DFT results

crystal	symmetry	functional	result
SnPb3SeTe3	P4/mmm	PBEsol	cell volume V (8 atoms) 253.1 Å³
GaBAl4N6	Cm	PBEsol	conventional cell volume 234.2 Å³; number of atoms in the cell 24
K3LuO6	R32	HSE06	conventional cell volume (hexagonal axes) 983.1 Å³; number of formula units Z 3; volume per atom 32.77 Å³
Ga3AlN2P2	Cm	r2SCAN	unit cell volume 243.6 Å³; number of formula units Z 2
VLaI5O16	P21/c	PBE+U	unit-cell volume 1491 Å³; number of formula units Z 4; volume per atom 16.21 Å³
Sn15Zn16TiAs8P24	P1	r²SCANh	unit cell volume (64 atoms) 1474 Å³; volume per atom 23.03 Å³
NiFe2N	C2221	r2SCAN	unit cell volume (16 atoms) 164.6 Å³
MoHfTi2Se8	Cm	r²SCAN+rVV10	cell volume (Z = 2) 540.6 Å³
Ga13Nb5	Cmmm	r2SCAN	unit cell volume 571.7 Å³; number of formula units Z 2
Cu11Mn13O32	C2/m	r²SCAN+U	unit-cell volume (Z = 2) 1155 Å³; volume per atom 10.31 Å³
TiBa2OF6	Cc	HSE06	volume of the unit cell (Z = 4) 624.4 Å³; volume per atom 15.61 Å³
GeTiO3	R-3	PBEsol	unit-cell volume (hexagonal axes, 30 atoms) 418.5 Å³
Rh7Nd3Sb4	C2/m	r2SCAN	volume of the conventional unit cell 553.8 Å³; number of formula units Z 2
Al4GeSb2Se	I-42m	PBEsol	unit cell volume 422.0 Å³; number of atoms in the cell 16
Zr4CN3	P2/m	PBEsol	cell volume V 96.34 Å³; number of formula units Z 1; volume per atom 12.04 Å³
TaLi7Se6	R3	LDA	unit cell volume (hexagonal axes, 42 atoms) 785.6 Å³